First-principles data

Mn₂NCl (R-3m, rhombohedral) by PBE => density ρ 4.86 g/cc, atomization energy per atom 3.96 eV atom⁻¹
Al₂Sn₄O₇ (P-3m1, trigonal) by r2SCAN => density ρ 4.30 g/cc, atomization energy per atom 5.07 eV atom⁻¹
Ru₂ZnB₂ (I4₁/amd, tetragonal) by r2SCAN => density ρ 9.11 g/cc, decomposition energy ΔEd (compound minus competing phases) 100 meV per atom, atomization energy per atom 5.50 eV atom⁻¹, density of states at the Fermi level 0.41 per eV per atom
KSi₂H (P3m1, trigonal) by r²SCAN+rVV10 => density ρ 2.03 g/cc, decomposition energy ΔEd (compound minus competing phases) 11 meV per atom, atomization energy per atom 3.37 eV atom⁻¹
tin carbide (Fm-3m, cubic) by PBE => density ρ 7.852 g/cc, avg. NN distance rNN 2.400 Å, a-axis lattice constant 4.800 Å, ⟨dNN⟩ (Sn site, 6-fold coordination) 2.400 Å
LuCuS₂ (P2/m, monoclinic) by r2SCAN => density ρ 6.44 g/cc, decomposition energy ΔEd (compound minus competing phases) 6 meV per atom, atomization energy per atom 5.08 eV atom⁻¹
Mn₂CrTi₂N₅ (Cm, monoclinic) by r²SCAN+rVV10 => density ρ 5.32 g/cc, decomposition energy ΔEd (compound minus competing phases) 52 meV per atom, atomization energy per atom 5.66 eV atom⁻¹
ThCoAl (P-62m, hexagonal) by r2SCAN => density ρ 9.37 g/cc, decomposition energy ΔEd (compound minus competing phases) 11 meV per atom, atomization energy per atom 5.17 eV atom⁻¹, density of states at the Fermi level 0.65 per eV per atom
FePtGe₂ (P2₁/m, monoclinic) by r2SCAN => density ρ 10.93 g/cc, decomposition energy ΔEd (compound minus competing phases) 51 meV per atom, atomization energy per atom 4.76 eV atom⁻¹, density of states at the Fermi level 0.27 per eV per atom
Na₄AuPbSb (R3m, rhombohedral) by r2SCAN => density ρ 5.53 g/cc, atomization energy per atom 2.22 eV atom⁻¹, density of states at the Fermi level 0.389 per eV per atom
RbNdSe₂ (R-3m, rhombohedral) by r²SCAN+rVV10 => density ρ 4.98 g/cc, decomposition energy ΔEd (compound minus competing phases) -159 meV per atom
BaPd₂Si (Pmmn, orthorhombic) by r2SCAN => density ρ 6.86 g/cc, decomposition energy ΔEd (compound minus competing phases) 8 meV per atom, atomization energy per atom 4.47 eV atom⁻¹, density of states at the Fermi level 0.37 per eV per atom
NiZr4S8 (P3m1) by r2SCAN => density ρ 4.16 g/cc, decomposition energy ΔEd (compound minus competing phases) 23 meV per atom, atomization energy per atom 5.58 eV atom⁻¹, density of states at the Fermi level 0.18 per eV per atom
PrHoO₂Te (I4mm, tetragonal) by r2SCAN => density ρ 7.61 g/cc, decomposition energy ΔEd (compound minus competing phases) 16 meV per atom
Sr₃PtPb (Pnma, orthorhombic) by r2SCAN => density ρ 6.00 g/cc, decomposition energy ΔEd (compound minus competing phases) 42 meV per atom, atomization energy per atom 3.53 eV atom⁻¹, density of states at the Fermi level 0.04 per eV per atom
Sr₂PdWO₆ (P2₁/c, monoclinic) by r2SCAN => density ρ 7.07 g/cc, decomposition energy ΔEd (compound minus competing phases) 104 meV per atom, atomization energy per atom 5.67 eV atom⁻¹
Sr₄MnO₅ (Cmcm, orthorhombic) by r2SCAN => density ρ 4.96 g/cc, decomposition energy ΔEd (compound minus competing phases) 53 meV per atom, atomization energy per atom 5.20 eV atom⁻¹, density of states at the Fermi level 0.06 per eV per atom
HgSnAs₂ (I-42d, tetragonal) by PBE => density ρ 6.56 g/cc, decomposition energy ΔEd (compound minus competing phases) 19 meV per atom, atomization energy per atom 2.34 eV atom⁻¹, density of states at the Fermi level 0.016 per eV per atom
KOH·5H₂O (Cmm2, orthorhombic) by r²SCAN+rVV10 => density ρ 1.85 g/cc, decomposition energy ΔEd (compound minus competing phases) 21 meV per atom, atomization energy per atom 3.57 eV atom⁻¹
NaPaKr₂Cl₆ (Fm-3m, cubic) by r2SCAN => density ρ 3.27 g/cc, decomposition energy ΔEd (compound minus competing phases) 22 meV per atom, atomization energy per atom 3.23 eV atom⁻¹
HfOsB (Pmma, orthorhombic) by r2SCAN => density ρ 16.08 g/cc, decomposition energy ΔEd (compound minus competing phases) 24 meV per atom, atomization energy per atom 7.66 eV atom⁻¹, density of states at the Fermi level 0.19 per eV per atom
ThCd₃ (Pm-3m, cubic) by r2SCAN => density ρ 9.21 g/cc, decomposition energy ΔEd (compound minus competing phases) 93 meV per atom, atomization energy per atom 2.38 eV atom⁻¹, density of states at the Fermi level 0.85 per eV per atom
AcAlSi (P-6m2, hexagonal) by PBE => density ρ 6.23 g/cc, decomposition energy ΔEd (compound minus competing phases) -89 meV per atom, atomization energy per atom 4.47 eV atom⁻¹, density of states at the Fermi level 0.23 per eV per atom
zirconium dioxide (I4₁/acd, tetragonal) by r2SCAN => density ρ 6.20 g/cc, atomization energy per atom 7.48 eV atom⁻¹; vs lab value: ZrO2 (monoclinic, P21/c): cohesive energy = 7.562 eV per atom (0 K); ZrO2 (phase not stated): density = 5.8 g/cm³ (engineering ceramic)